Q: What does DFT-PBEsol give for PaPtSn [F-43m, #216]?
A: The magnetic moment is 0.00 μB/formula unit.

Q: What does DFT-r2SCAN give for Ge₃N₄Y₂ [I-4m2, #119]?
A: The magnetic moment is 0.00 μB/formula unit.

Task: estimate the DFT (LDA) result for F₆NiPb [R-3, #148] (remark: other calculations of this phase find no net moment).
Answer: magnetic moment 2.0 μB/formula unit

Task: estimate the DFT-r2SCAN result for C₃CrMo₃ [Pca2₁, #29].
Answer: magnetic moment 0.00 μB/formula unit

Task: estimate the DFT-r2SCAN result for Cs₂NaO₉P₃ [R3, #146].
Answer: magnetic moment 0.00 μB/formula unit

Task: estimate the r2SCANh result for orthorhombic lutetium tungstate.
Answer: magnetic moment 0.00 μB/formula unit

Task: estimate the r2SCAN+U result for GaO₆Ti₃ [C2, #5].
Answer: magnetic moment 0.00 μB/formula unit

Task: estimate the DFT-r2SCAN result for Au₅La₂Pd₁₂ [R-3m, #166].
Answer: magnetic moment 0.00 μB/formula unit

Q: What does DFT-HSE06 give for CuO₄Zn₃ [C2/m, #12] (remark: another spin order may be lower)?
A: The magnetic moment is 1.00 μB/formula unit.

Task: estimate the r2SCAN+U result for Bi₂CoO₆Pd [P2₁/c, #14].
Answer: magnetic moment 0.00 μB/formula unit

Task: estimate the r2SCAN+rVV10 result for Ba6Sb2AsS [P21/c].
Answer: magnetic moment 0.99 μB/formula unit

Task: estimate the DFT-r2SCAN result for V3W6Mo2 [C2/m].
Answer: magnetic moment 0.00 μB/formula unit

Q: What does DFT-r2SCAN give for Ca₆Fe₂Sn₇ [C2/m, #12]?
A: The magnetic moment is 0.00 μB/formula unit.

Q: What does DFT-HSE06 give for Co₄NiPdY₆ [I4/mmm, #139] (remark: another spin order may be lower)?
A: The magnetic moment is 2.31 μB/formula unit.

Task: estimate the DFT-r2SCAN result for KSn₂ [P6₃/mmc, #194].
Answer: magnetic moment 0.00 μB/formula unit

Task: estimate the DFT-r2SCAN result for GaPtY [Pnma, #62].
Answer: magnetic moment 0.00 μB/formula unit

Task: estimate the DFT-r2SCAN result for Ga₃RuSc [Pm-3m, #221].
Answer: magnetic moment 0.00 μB/formula unit

Q: What does PBE+U give for CdMnTe₂ [Pmn2₁, #31] (remark: not the ground state)?
A: The magnetic moment is 5.0 μB/formula unit.

Q: What does r2SCAN+rVV10 give for KLi₂P₂Y [P-3m1, #164]?
A: The magnetic moment is 0.00 μB/formula unit.

Q: What does DFT-r2SCAN give for Cu₆Ge₂Y [P4/mmm, #123]?
A: The magnetic moment is 0.00 μB/formula unit.

Q: What does DFT-r2SCAN give for AcBr₄Ca₂P [P3m1, #156]?
A: The magnetic moment is 0.00 μB/formula unit.

Q: What does r2SCAN+rVV10 give for Zn3SbI3 [Pm]?
A: The magnetic moment is 0.00 μB/formula unit.

Q: What does LDA+U give for K2AgFeF6 [Fm-3m] (remark: not the ground state)?
A: The magnetic moment is 5.0 μB/formula unit.

Task: estimate the DFT-PBE result for rhombohedral FeF3 [R-3c] (remark: not the ground state).
Answer: magnetic moment 5.00 μB/formula unit

Q: What does DFT-PBEsol give for Cr3MoAs4 [P2/m] (remark: another spin order may be lower)?
A: The magnetic moment is 7.12 μB/formula unit.

Q: What does DFT-r2SCAN give for C₄Hf₆Pt [Cmcm, #63]?
A: The magnetic moment is 0.00 μB/formula unit.

Q: What does DFT-r2SCAN give for MoWZr [Imma, #74]?
A: The magnetic moment is 0.00 μB/formula unit.

Q: What does DFT-r2SCAN give for H₁₂RhY₄ [Im-3m, #229]?
A: The magnetic moment is 2.84 μB/formula unit.

Q: What does DFT-r2SCAN give for InRhSn₂ [Cmce, #64]?
A: The magnetic moment is 0.00 μB/formula unit.

Task: estimate the DFT-r2SCAN result for F₂₀In₃N₂O₂Sc₃ [P1, #1].
Answer: magnetic moment 0.00 μB/formula unit

Q: What does DFT-r2SCAN give for GaIn₁₅O₄₀Pb₈ [Cm, #8]?
A: The magnetic moment is 0.00 μB/formula unit.

Q: What does DFT-r2SCAN give for Fe₂N₂Y [P-3m1, #164]?
A: The magnetic moment is 7.0 μB/formula unit.